First-principles data

Q: What does r2SCAN+rVV10 give for Ba2NiZrS5 [Cmc2_1] (at T = 600 K)?
A: The frequency below which heat is carried in 100 nm grains (50%) is 47 cm-1 and the frequency below which heat is carried in 100 nm grains (90%) is 110 cm-1.